Computed values

Crystal  Space group  Method  Result
ordered In₀.₇₅Al₀.₂₅As₀.₇₅Sb₀.₂₅  Pmm2  GGA-PBEsol  unit cell volume 225.0 Å³; number of atoms in the cell 8
GeSn₁₀C  P3m1  r²SCAN  cell volume (Z = 1) 372.6 Å³
LiMo3AsS5  Cmc21  r²SCAN  volume of the unit cell (40 atoms) 739.2 Å³
PdPt₃Ni₄Si₈  Pm  PET-OMat-S (machine-learned potential)  unit-cell volume 220.2 Å³; number of atoms in the cell 16; volume per atom 13.76 Å³
Ca₄Mg₃PbGe₄  P4̄3m  SevenNet-l3i5 (machine-learned potential)  unit cell volume 319.9 Å³; number of formula units Z 1; volume per atom 26.66 Å³
BaAu₂ZnGa  I4̄m2  GGA-PBEsol  conventional cell volume 222.6 Å³; number of atoms in the cell 10
Pd4PbP8  P-1  r²SCAN  volume of the conventional unit cell 488.5 Å³; number of formula units Z 2
FeCoB  Fmmm  GGA-PBEsol  unit cell volume (Z = 8) 204.4 Å³
YSbSe₄  Pnma  HSE06+D3  cell volume (24 atoms) 595.9 Å³
Dy₂MgSi₂  P4/mbm  r²SCAN  unit cell volume (Z = 2) 215.5 Å³
Co₅Ag₆Ir  P3m1  GGA-PBE  unit cell volume 177.0 Å³; number of atoms in the cell 12
Rb₃Zr₂I₆Br  C2/c  r²SCAN+rVV10  volume of the conventional unit cell (96 atoms) 3756 Å³
FrCo(SO₄)₂  P1̄  r²SCAN+U  unit cell volume (12 atoms) 187.1 Å³
NaCl-type rubidium iodide  -  GGA-PBE  unit-cell volume (Z = 4) 419.6 Å³
MoSSe  P-6m2  DFT-LDA  volume of the conventional unit cell 109.1 Å³; number of atoms in the cell 6; volume per atom 18.18 Å³
PdAu  P2/m  EAM (force field)  cell volume 95.04 Å³; number of atoms in the cell 6